DFT-LDA run on tetragonal VRh6Ga [P4/mmm, No. 123], substitutional Ir impurity at the Rh site (next to 8 Rh and 4 V), 1/24 substitution finished: density of states within about 0.4 eV of the Fermi level = 0.918 states/eV per atom
BLYP run on cubic Ru3Sn7 [Im-3m, No. 229] finished: formation energy = 0.0 eV per atom
r2SCAN meta-GGA run on cubic ordered Mg0.5Cd0.5Cr2Se4 [F-43m, No. 216] finished: Curie temperature = 158 K, mean field temperature = 280 K, Curie Weiss temperature = 280 K, magnon bandwidth = 74 meV, spin wave stiffness = 70 meV Å², exchange stiffness = 1.1 pJ/m
HSE06 hybrid DFT run on monoclinic TcCl3 (technetium(III) chloride) [C2/m, No. 12] finished: calculated layer band gap = 1.09 eV
HSE06, on the structure from r2SCAN+U, of the electrons alone, at long wavelengths run on tetragonal Pb2TiVO6 [P4mm, No. 99] finished: refractive index in HSE06 = 2.317, birefringence in HSE06 = 0.003
r2SCAN meta-GGA run on cubic Cu2HfIn [Fm-3m, No. 225] finished: absorption of a small sphere in water (400 to 700 nm) = 16 μm²/μm³, absorption of a small sphere in water (700 to 1350 nm) = 7.4 μm²/μm³
r2SCAN+U run on monoclinic Cs2Co3F8 [C2/m, No. 12] finished: other spins edge below the valence band top = 0.70 eV, other spins edge above the conduction band bottom = 0.20 eV
evGW@r2SCAN run on monoclinic Sr3WO6 (tristrontium tungstate) [C2/m, No. 12] finished: calculated band gap = 5.5 eV
r2SCAN meta-GGA run on tetragonal Zr2PdCu3In2 [P-4m2, No. 115] finished: field gradient Vzz (Zr) = -2.08 ×10²¹ V/m², field gradient's asymmetry (Zr) = 1, quadrupole coupling size (Zr) = 8.85 MHz, highest NQR line (Zr) = 2.34 MHz, field gradient Vzz (Pd) = -0.43 ×10²¹ V/m², field gradient's asymmetry (Pd) = 0.00
r2SCAN meta-GGA run on tetragonal ordered CoIn0.2Al0.8(101) surface [P4/mmm, No. 123], 11.1-Å-thick slab finished: magnetic moment = 0.3 μB per atom
r2SCAN+U+rVV10 run on monoclinic MnPuCl6 [C2/m, No. 12] finished: electron mass (along [10−1]) = 2.2 m_e
r2SCAN meta-GGA run on tetragonal Ba2IrPtGe [P4/nmm, No. 129] (remark: metallic, and in good metals electrons carry most of the heat) finished: bulk over shear modulus = 2.48, longitudinal sound speed = 3.07 km/s, transverse sound speed = 1.57 km/s, mean sound speed = 1.76 km/s, Debye temperature = 171 K, minimum lattice thermal conductivity = 0.37 W/(m K)
HSE06 hybrid DFT run on tetragonal Sr4CaZn [P4/mmm, No. 123] finished: volume = 46 Å³ per atom
HSE06 hybrid DFT run on monoclinic ordered AgBSe1.5S0.5(210) surface [C2, No. 5], terminated by S over Ag, from the bulk band edges finished: surface electron affinity = 3.3 eV
r2SCAN meta-GGA run on BaMg5In7 [Imm2] finished: states at the Fermi level = 0.36 per eV per atom
r2SCAN meta-GGA run on rhombohedral ordered ZnTe0.2Se0.8 [R3m, No. 160] finished: bulk modulus = 61 GPa